Crystal & Symmetry & Case & Method & Result \\
\hline
Fe$_3$Ni$_2$Al$_5$ intermetallic & R$\bar{3}$m & (11$\bar{2}$0) surface plane & RPBE & N adsorption energy (RPBE) -1.24 eV \\
calcium lanthanum nickel silicide CaLaNi$_2$Si$_4$ & Amm2 & under biaxial strain of +3% in the (100) plane, other dimensions fixed & TM & D(E) averaged from about 0.2 eV below to about 0.2 eV above E$_F$ 0.440 states/eV per atom \\
cesium palladium antimonide Cs$_2$PdSb$_2$ & Cmcm & (010) surface plane, film thickness 7.5 Å & HISS & calculated band gap E$_g$ 1.47 eV \\
Tm2NCl3 & C2/m & - & r²SCAN+rVV10 & atomic volume 21.2 A^3/atom \\